DFT results

formula, space group, system, theory, result
RuPbTeO₆, No. 149, -1% equibiaxial strain in (0001), PBEsol+DMFT, largest lasting moment of a d shell in the paramagnet 1.681 μB; largest instantaneous moment of a d shell 2.050 μB
PtMoHfS₆, No. 156, -, PBEsol+DMFT, largest lasting moment of a d shell in the paramagnet 0.309 μB; largest instantaneous moment of a d shell 1.877 μB; mass enhancement of the quasiparticles 1.302
VWB4, Pmmm, -2% uniaxial strain along [100], PBEsol+DMFT, largest lasting moment of a d shell in the paramagnet 0.280 μB; largest instantaneous moment of a d shell 1.815 μB; mass enhancement of the quasiparticles 1.192
MgMo2Si2, P4/mbm, "(100) surface, 6.6 Å film", PBEsol+DMFT, largest lasting moment of a d shell in the paramagnet 0.359 μB; largest instantaneous moment of a d shell 1.827 μB; mass enhancement of the quasiparticles 1.191
Pb₅Co₁₁, No. 221, -, PBEsol+DMFT, largest lasting moment of a d shell in the paramagnet 1.825 μB; largest instantaneous moment of a d shell 1.948 μB
Co₄Ru, No. 87, -, PBEsol+DMFT, largest lasting moment of a d shell in the paramagnet 0.462 μB; largest instantaneous moment of a d shell 1.552 μB; mass enhancement of the quasiparticles 1.743
Fe2CoGaC, P2/m, -, PBEsol+DMFT, largest lasting moment of a d shell in the paramagnet 0.961 μB; largest instantaneous moment of a d shell 1.956 μB